Within HSE06 + SOC, the junction between In₀.₃₁₂₅Ga₀.₆₈₇₅N and In₀.₃₁₂₅Al₀.₃₇₅Ga₀.₃₁₂₅N, coherently strained to (0001)-oriented Mg₀.₃₁₂₅Zn₀.₆₈₇₅O is found to have an electron barrier from the first layer into the second of 0.442 eV, a calculated first layer's gap of 1.98 eV and a calculated second layer's gap of 2.69 eV.
Within HSE06 + SOC, GaAs/Al0.0625Ga0.9375As0.875Sb0.125 on GaAs(001) is found to have an electron barrier from the first layer into the second of 0.026 eV, a hole barrier from the first layer into the second of -0.181 eV, a calculated first layer's gap of 1.304 eV and a calculated second layer's gap of 1.150 eV.
Within a dielectric-dependent hybrid + SOC, the junction between AgSbO₃ and SrZr₀.₅Ge₀.₅O₃, coherently strained to (001)-oriented SrTiO₃ (remark: this method failed a lab check: barrier for electrons) is found to have an electron barrier from the first layer into the second of 4.674 eV.
Within HSE06 + SOC, the junction between AlAs₀.₃₁₂₅P₀.₆₈₇₅ and GaAs₀.₉₃₇₅P₀.₀₆₂₅, coherently strained to (001)-oriented GaAs is found to have an electron barrier from the first layer into the second of 0.252 eV, a hole barrier from the first layer into the second of -0.778 eV, a calculated first layer's gap of 1.880 eV and a calculated second layer's gap of 1.354 eV.